Computed values

| compound | space group | system | method | electron work function [eV] |
|---|---|---|---|---|
| (101̄1)-oriented rhombohedral Fe₃Al₁₃ surface | R3c | Al termination above FeAl₃ | r²SCAN | 4.40 |